r²SCAN predicts that Sr3YSn6 (R-3c) has a unit-cell volume (hexagonal axes, Z = 6) of 1894 Å³. WC gives intermetallic BaCa2Bi2 (P-3m1) a unit-cell volume (5 atoms) of 197.4 Å³. LAK gives intermetallic Ni6AuCu2Sn3 (P-3m1) a unit-cell volume (Z = 1) of 170.2 Å³ and a volume per atom of 14.18 Å³. r²SCAN gives spinel GeFe2O4 a unit-cell volume (Z = 8) of 589.1 Å³. r²SCAN predicts that Cd6 Se5 Te1 (P31m) has a unit-cell volume (12 atoms) of 358.3 Å³ and a volume per atom of 29.86 Å³. PET-OMAD-S (machine-learned potential) gives wurtzite indium(III) arsenide (P6_3mc) a unit-cell volume (4 atoms) of 113.1 Å³. HSE predicts that silicon ditelluride (I-42d) has a unit-cell volume of 415.1 Å³, a number of atoms in the cell of 12 and a volume per atom of 34.59 Å³. PET-OMat-S (machine-learned potential) predicts that thorium iron silicide (ThFe2Si2) (I4/mmm) has a unit-cell volume (10 atoms) of 156.9 Å³.